GGA-PBE run on YRh5 (P6/mmm, No. 191) finished: volume of the conventional unit cell = 102.0 Å³, number of formula units Z = 1
GAM run on K2AgSb (Cmcm, No. 63) finished: volume of the conventional unit cell = 596.4 Å³, number of formula units Z = 4
r²SCAN run on W4GaGe (P4/mmm, No. 123) finished: volume of the conventional unit cell = 92.33 Å³, number of formula units Z = 1
r2SCAN+rVV10 run on ZnIrCl6 (C2, No. 5) finished: volume of the conventional unit cell = 358.4 Å³, number of formula units Z = 2
r2SCAN+rVV10 run on barium zirconium selenide (Cmc21, No. 36) finished: volume of the conventional unit cell = 565.6 Å³, number of formula units Z = 4
r²SCAN run on TiCoPt2 (P4/mmm) finished: volume of the conventional unit cell = 56.12 Å³, number of formula units Z = 1
GGA-PBEsol run on Ce3P4 (R-3m, No. 166) finished: volume of the conventional unit cell (hexagonal axes, 21 atoms) = 474.2 Å³, volume per atom = 22.58 Å³
GGA-PBEsol run on Ta4Rh3 (P6/mmm, No. 191) finished: volume of the conventional unit cell (7 atoms) = 111.4 Å³
PET-OMat-S (machine-learned potential) run on ordered Sn0.5Ge0.25Si0.25 (C2, No. 5) finished: volume of the conventional unit cell (8 atoms) = 232.1 Å³, volume per atom = 29.01 Å³
r²SCAN run on Si8BC6N (P-42m, No. 111) finished: volume of the conventional unit cell = 167.5 Å³, number of atoms in the cell = 16, volume per atom = 10.47 Å³
PET-MAD-S 1.6 (machine-learned potential) run on tin dioxide (P3221, No. 154) finished: volume of the conventional unit cell (Z = 3) = 151.1 Å³, volume per atom = 16.79 Å³
GGA-PBEsol run on La4SiGe3 (Cm, No. 8) finished: volume of the conventional unit cell = 410.6 Å³, number of formula units Z = 2
GGA-PBE run on B4NPSb2 (R3m, No. 160) finished: volume of the conventional unit cell (hexagonal axes) = 335.9 Å³, number of atoms in the cell = 24
r²SCAN run on TiAgAl (I4mm) finished: volume of the conventional unit cell (6 atoms) = 97.54 Å³
GGA-PBEsol run on B1 zinc oxide finished: volume of the conventional unit cell = 77.56 Å³, number of atoms in the cell = 8
LDA run on RbLiCdS2 (P3m1) finished: volume of the conventional unit cell = 114.0 Å³, number of formula units Z = 1
PET-OMAD-S (machine-learned potential) run on SnGeO4 (I-4m2, No. 119) finished: volume of the conventional unit cell = 145.7 Å³, number of formula units Z = 2
HSE run on TaV2Ir3Rh3Zn3 (Imm2, No. 44) finished: volume of the conventional unit cell = 331.0 Å³, number of formula units Z = 2
r²SCAN run on CuInSeS (P-4, No. 81) finished: volume of the conventional unit cell = 365.4 Å³, number of atoms in the cell = 16
GGA-PBEsol run on NbMoN2 (P-6m2, No. 187) finished: volume of the conventional unit cell (4 atoms) = 40.46 Å³
r2SCAN+U+rVV10 run on Tl3V2Cl9 (Cm, No. 8) finished: volume of the conventional unit cell = 1415 Å³, number of formula units Z = 4
HISS run on Ti5NbN6 (P-3m1, No. 164) finished: volume of the conventional unit cell = 113.0 Å³, number of atoms in the cell = 12, volume per atom = 9.418 Å³
r2SCAN+rVV10 run on CdMoTe2 (Cm, No. 8) finished: volume of the conventional unit cell (144 atoms) = 4452 Å³
GFN1-xTB (tight binding) run on GaP (P63/mmc) (remark: doubtful: it relaxed to a cell whose proportions differ from the given one's by over 8%) finished: volume of the conventional unit cell = 123.0 Å³, number of atoms in the cell = 4